Crystal, Space group, System, Theory, Result, expt.
lanthanum indate (LaInO₃), "P6₃/mmc, No. 194", -1% [112̄0] uniaxial strain, r2SCAN meta-GGA, "lowest ω_opt(Γ) (< 0 if imaginary) 70.16 1/cm; orientationally averaged electronic relative permittivity εr,∞ 4.176; orientationally averaged refractive index in the long-wavelength limit 2.044", -
rutile TiO2, P42/mnm, -, "RPBE, Reuss's bound, as under hydrostatic pressure", bulk modulus B0 183 GPa, "bulk modulus = 213.6 GPa (rutile, single crystal, 298 K, isothermal, ultrasonic)"
Ca₂Sr₂P₂O, "I4/mmm, No. 139", at T = 300 K, r2SCAN meta-GGA, lattice thermal conductivity κL in the a direction 4.4 W m⁻¹ K⁻¹; lattice thermal conductivity κl in the b direction 4.4 W m⁻¹ K⁻¹; LTC along the c-axis 3.6 W m⁻¹ K⁻¹, -
AuCoCaSiGe, "Imm2, No. 44", "SL with (m, n) = (3, 3)", DFT (PBEsol), N(E) within ~0.4 eV of EF 0.580 states/eV per atom; spin polarization ratio near the Fermi energy -16.34 %; largest atomic spin magnetic moment 1.101 μ_B, -